Simulation summary

## In15IrSe16S8 (Cm, #8)
r2SCAN+rVV10 results
volume of the unit cell: 2589 Å³
number of formula units Z: 2

## CoPd2 (I4/mmm, #139)
mBEEF results
cell volume (Z = 2): 82.42 Å³